orthorhombic CsNaPdP2 in Cmcm, orthorhombic was studied in r2SCAN+rVV10, where its density equals 3.96 g/cm³, its energy above competing phases equals 68 meV/atom and its cohesive energy equals 3.24 eV/atom. orthorhombic MgSeO4 in Cmcm, orthorhombic (no spin) was studied in r²SCAN, where its density equals 3.83 g/cm³ and its cohesive energy equals 4.17 eV/atom. Within r²SCAN, hexagonal Hf2Zr3Ge3 in P63/mcm, hexagonal is found to have a density of 9.03 g/cm³, an energy above competing phases of 3 meV/atom, a cohesive energy of 6.00 eV/atom and a states at Fermi level of 0.41 per eV per atom. Th2Ni2In in P4/mbm was studied in PBEsol, where its density equals 11.08 g/cm³ and its states at Fermi level equals 0.81 per eV per atom. hexagonal ScMgIn in P63/mmc, hexagonal was studied in PBEsol, where its density equals 4.74 g/cm³ and its states at Fermi level equals 0.22 per eV per atom. Within r2SCAN+U, monoclinic NbV2O6 in Pc, monoclinic is found to have a density of 5.02 g/cm³ and an energy above competing phases of 4 meV/atom. Within r²SCAN, orthorhombic TiPdSi in Pnma, orthorhombic is found to have a density of 6.87 g/cm³, a cohesive energy of 5.35 eV/atom and a states at Fermi level of 0.13 per eV per atom. Si3Cl4F6 in P-1 was studied in r2SCAN+rVV10, where its density equals 2.14 g/cm³, its energy above competing phases equals 62 meV/atom and its cohesive energy equals 4.40 eV/atom. Within r2SCAN+U, Rb3CoO3Br in P-1 is found to have a density of 3.88 g/cm³. Within rev-vdW-DF2, tetragonal TaBS4 in I41/amd, tetragonal is found to have a density of 5.11 g/cm³ and an energy above competing phases of 116 meV/atom. Within PBE, Pb2SiO4 in P-421m is found to have a density of 6.99 g/cm³, an energy above competing phases of 85 meV/atom and a cohesive energy of 5.06 eV/atom. Measurements on Pb2SiO4 (P2/m) find a density of 7600 kg/m³. hexagonal PbZrS2 in P63/mmc, hexagonal was studied in r²SCAN, where its density equals 6.00 g/cm³, its energy above competing phases equals 14 meV/atom, its cohesive energy equals 4.94 eV/atom and its states at Fermi level equals 0.50 per eV per atom. hexagonal K3BaSbTe in P-6m2, hexagonal was studied in r2SCAN+rVV10, where its density equals 3.72 g/cm³, its energy above competing phases equals 30 meV/atom and its cohesive energy equals 2.80 eV/atom. Within r2SCAN+rVV10, trigonal SbSeI in P3m1, trigonal is found to have a density of 5.53 g/cm³, an energy above competing phases of 47 meV/atom and a cohesive energy of 2.64 eV/atom. Measurements on SbSeI (Pnma) find a density of 5.8 g/cm³ (single crystal). Within PBE, B2 KI is found to have a density of 3.37 g/cm³, an energy above competing phases of 70 meV/atom and a cohesive energy of 2.52 eV/atom. Experimentally, KI (Fm-3m) has a cohesive energy of 122 kcal/mol. Experimentally, KI (cubic, Fm-3m) has a density of 3.12 g/cm³ (298 K). Within PBE, WMoSi4 in P6222 is found to have a density of 7.98 g/cm³, an energy above competing phases of 32 meV/atom, a cohesive energy of 5.88 eV/atom and a states at Fermi level of 0.032 per eV per atom. Within r2SCAN+rVV10, triclinic Cs5Co2Fe2O9 in P1, triclinic is found to have a density of 5.08 g/cm³, an energy above competing phases of 34 meV/atom, a cohesive energy of 4.36 eV/atom and a states at Fermi level of 0.34 per eV per atom. CaGa2 in P63/mmc was studied in r²SCAN, where its density equals 4.73 g/cm³, its energy above competing phases equals -36 meV/atom, its cohesive energy equals 3.19 eV/atom and its states at Fermi level equals 0.09 per eV per atom. Rb5Nb4VO15 in P1 was studied in r2SCAN+rVV10, where its density equals 4.78 g/cm³, its energy above competing phases equals 28 meV/atom and its cohesive energy equals 5.85 eV/atom. orthorhombic Al2NP in Pmc21, orthorhombic was studied in PBEsol, where its density equals 2.790 g/cm³, its mean distance to the nearest neighbour equals 2.025 Å, its lattice constant a equals 3.474 Å, its lattice constant b equals 6.039 Å, its lattice constant c equals 5.615 Å and its mean distance from the Al site to its 2 nearest neighbours equals 1.944 Å. Within r²SCAN, tetragonal La2Fe3Co3Ge2 in P-4m2, tetragonal is found to have a density of 7.48 g/cm³, a cohesive energy of 4.48 eV/atom and a states at Fermi level of 0.854 per eV per atom. Within r²SCAN, YCu3Te3 in R-3 is found to have a density of 6.58 g/cm³, an energy above competing phases of 45 meV/atom and a cohesive energy of 3.84 eV/atom. Measurements on YCu3Te3 (trigonal, P-3) find a density of 6.4 g/cm³ (directly measured, not X-ray). Within r2SCAN+U, orthorhombic CsNiPdF5 in Imma, orthorhombic is found to have a density of 5.07 g/cm³ and an energy above competing phases of -1 meV/atom. Within PBE, hexagonal Zr5Sn3Ge in P63/mcm, hexagonal is found to have a density of 7.55 g/cm³, an energy above competing phases of -54 meV/atom, a cohesive energy of 5.63 eV/atom and a states at Fermi level of 0.55 per eV per atom.